Simulation summary

At the r2SCAN level, rhombohedral Ti₃W(PO₄)₆ (R3) shows an electron mass m* in the basal (ab) plane of 19 m₀ and a m_e* along c of 16 m₀.